Computed values

When Hf3SnSe7Te (P3m1) (+0.8% biaxial strain in the (0001) plane) is calculated with r2SCAN+rVV10, the computed band gap is 0.00 eV. When Zr6Rh5Pt (Immm) is calculated with DFT (r2SCAN), the ⟨V_Bader⟩(Zr) is 13.6 Å3, the ⟨V_Bader⟩(Rh) is 21.8 Å3 and the ⟨V_Bader⟩(Pt) is 24.6 Å3. When CoFeSbO6 (P-31c, no. 163) is calculated with hybrid DFT (HSE06), the largest sphere-integrated Fe moment magnitude is 4.11 Bohr magnetons and the largest sphere-integrated Co moment magnitude is 1.04 Bohr magnetons. When HfCoPdGa (F-43m) is calculated with DFT (r2SCAN), the average Bader charge of Hf is 1.61 e, the average Bader charge of Co is -0.46 e, the average Bader charge of Pd is -1.18 e and the average Bader charge of Ga is 0.02 e. When ScY2AlN4 (R-3m, no. 166) is calculated with DFT-PBEsol, the softest optical mode frequency at q = 0 (negative if unstable) is 104.0 cm^-1. When Ni2ZnP2 (C2/m, no. 12) is calculated with DFT (r2SCAN), the mean imaginary part of the interband dielectric function from 800 to 2500 nm is 17. We ran HSE06 + SOC on conduction electrons in BaAu2F12 (P-4m2, no. 115) and found that its absolute Seebeck coefficient S(T = 900 K) at doping level N = 1e+18 cm⁻³ is -767 uV/K, its absolute Seebeck coefficient S(T = 900 K) at doping level N = 1e+19 cm⁻³ is -568 uV/K, its absolute Seebeck coefficient S(T = 900 K) at doping level N = 1e+20 cm⁻³ is -370 uV/K and its absolute Seebeck coefficient S(T = 900 K) at doping level N = 1e+21 cm⁻³ is -176 uV/K. When Ru2CrSn (Fm-3m) is calculated with DFT (r2SCAN), the computed band gap is 0.00 eV. When CoRu7 (P-6m2, no. 187) is calculated with DFT (r2SCAN), the high-frequency edge of the phonon DOS is 271 cm^-1, the phonon band center is 195 cm^-1, the Debye temperature from the first moment of the phonon density of states is 374 K, the maximum phonon gap is 0 cm^-1, the zero-point energy is 36.3 meV/atom and the gravimetric heat capacity at constant volume (298 K) is 0.241 J/(g K). When MgTlSbCl6 (P312, no. 149) is calculated with DFT-PBEsol, the average volume per atom is 29.6 Å3/atom. We ran DFT (r2SCAN) on La5Co2In (Immm, no. 71) and found that its formation energy per atom is -0.10 eV/atom. When CaCu5Al7 (Imm2, no. 44) is calculated with DFT (r2SCAN), the maximum ρλ over the transport axes is 17.6 ×10⁻¹⁶ Ω m².